Computed values

The (001) facet of orthorhombic AgBaSScSe2 (Cmcm) (terminated by a half-occupied layer of BaAgS over Se, from the bulk band edges) was studied in hybrid DFT (HSE06), where its surface electron affinity χ equals 2.58 eV.
Within DFT (r2SCAN), the (2-1-12) facet of trigonal AgHfSe6Ti2 (P-31m) is found to have a surface energy of 0.33 J/m^2.
Within hybrid DFT (HSE06), orthorhombic Ba2CdSe3 (Pnma) is found to have a calculated E_g^dir of 2.59 eV, a calculated E_g^SOC of 2.47 eV and a calculated direct band gap with SOC of 2.47 eV.
tetragonal Be8C5Mg2 (I4/mmm) was studied in the study of doping limits (r2SCAN, against HSE06's band edges), where its p-type doping limit above the VBM equals -0.32 eV and its n-type doping limit below the CBM equals 0.97 eV.
Within hybrid DFT (HSE06), Ba3Ti2S7 (Cmmm) is found to have a calculated energy band gap of 0.61 eV.
monoclinic Ca4N4Si (P21/c) was studied in DFT (r2SCAN), where its enthalpy of formation equals -1.26 eV/atom.
Within DFT (r2SCAN), tetragonal Pd3Ti2Zn (P4mm) is found to have a Bader volume averaged over Ti sites of 9.9 Å3, a Bader volume averaged over Pd sites of 18.8 Å3 and a Bader volume averaged over Zn sites of 14.2 Å3.
Holes in rhombohedral Ag3Se3Y (R-3) was studied in HSE06 with spin–orbit coupling, where its thermoelectric power at 600 K and a carrier density of 1e+18 cm⁻³ equals 636 uV/K, its thermoelectric power at 600 K and a carrier density of 1e+19 cm⁻³ equals 440 uV/K, its thermoelectric power at 600 K and a carrier density of 1e+20 cm⁻³ equals 254 uV/K and its thermoelectric power at 600 K and a carrier density of 1e+21 cm⁻³ equals 89 uV/K.